We ran r²SCAN+rVV10 on YAgTe<sub>2</sub> in No. 113 (at 300 K) and found that its lattice thermal conductivity (k<sub>L</sub>) is 1.1 W/m-K, its phonon thermal conductivity of the isotopically pure crystal is 1.1 W/m-K, its lattice thermal conductivity at a grain size of 100 nm is 0.84 W/m-K, its lattice thermal diffusivity (D<sub>lat</sub>) is 0.82 mm²/s, its isochoric heat capacity per unit volume is 1.38 MJ/(m³ K) and its mode-heat-capacity-weighted average anharmonic linewidth as a percentage of frequency is 4.6.

We ran r2SCAN on AgGaSiO<sub>4</sub> in No. 82 and found that its mean Bader charge on silver atoms is 0.69 e, its mean Bader charge on gallium atoms is 2.02 e, its mean Bader charge on silicon atoms is 3.32 e and its mean Bader charge on oxygen atoms is -1.51 e.